orthorhombic InAl$_3$As$_3$Bi [#38] by SevenNet-l3i5 (machine-learned potential) => unit-cell volume (Z = 2) 444.0 Å³
tetragonal ScZrP$_2$ [#123] by DFT (r2SCAN) => conventional cell volume (Z = 1) 74.32 Å³, volume per atom 18.58 Å³
monoclinic InBi$_2$ [#12] by r2SCAN+rVV10 => volume of the conventional unit cell (Z = 4) 378.0 Å³
triclinic Si$_3$GeAs$_4$SeO [#1] by DFT-PBEsol => unit cell volume (Z = 1) 229.7 Å³, volume per atom 22.97 Å³